Simulation summary

[r2SCAN meta-GGA] Y2Ir2Cu (space group Immm): elastic constant (C11) = 184 GPa, elastic constant (C12) = 121 GPa, elastic constant (C13) = 83.0 GPa, elastic constant (C22) = 211 GPa, elastic constant (C23) = 88.5 GPa, elastic constant (C33) = 207 GPa
[r2SCAN+rVV10] C16H12Cl2HgN4O2 (space group P-1): elastic constant (C11) = 18.1 GPa, elastic constant (C12) = 11.4 GPa, elastic constant (C13) = 8.4 GPa, elastic constant (C22) = 15.2 GPa, elastic constant (C23) = 13.7 GPa, elastic constant (C33) = 39.0 GPa